Compound & Space group & Functional & E$_f$ [eV/atom] \\
\hline
tetragonal Au$_3$P$_2$ & P$\bar{4}$m2 & DFT (PBEsol) & 0.2 \\
trigonal KNa$_{11}$Rh$_6$F$_{36}$ & P3 & r²SCANh & -2.4 \\
EuMgGe & Pnma & DFT (r2SCAN) & -0.7 \\
kesterite-type CZGeS & - & HSE06+D3 & -0.6 \\